Calculated properties

1. RaSrZrSnO6 (space group F-43m): r²SCAN E_form -2.98 eV per atom
2. Pb2(OH)2BrCl (space group Cm): r²SCAN E_form -1.23 eV per atom
3. RbNdSi(CN2)4 (space group I-4): r²SCAN E_form -0.61 eV per atom
4. HfRh3B (space group Pm-3m): AM05 E_form -0.79 eV per atom
5. RuW3C2N2 (space group P3m1): RPA@PBEsol (remark: doubtful: it includes the strain energy of another functional's geometry) E_form 0.07 eV per atom
6. YNiC2 (space group Amm2): rVV10 E_form -0.33 eV per atom
7. K2PtAs2Se6 (space group P-3): r²SCAN+rVV10 E_form -0.62 eV per atom
8. Ag2CdSiSSe3 (space group Cm): r²SCAN+rVV10 (remark: doubtful: it includes the strain energy of another functional's geometry) E_form -0.45 eV per atom